Task: estimate the HSE result for thallium lutetium sulfide (TlLuS2) (P-3m1, trigonal).
Answer: net magnetic moment 0.00 μB per formula unit

Task: estimate the r2SCAN+U result for NaNd3CuHf(SO4)4(TeO3)4 (P1, triclinic) (remark: 4f moments left out; the magnetic order is undecided).
Answer: net magnetic moment 1.00 μB per formula unit